Simulation summary

r2SCAN+rVV10 and r2SCAN predicts that Ga3AsTeSe2 [Cm] has a highest electromechanical coupling k² in the thickness-shear mode of 0.9 %, a largest effective transverse piezoelectric coefficient of a clamped film of 0.17 C m⁻² and a maximum piezoelectric energy-harvesting figure of merit (FOM) of 0.28 GPa.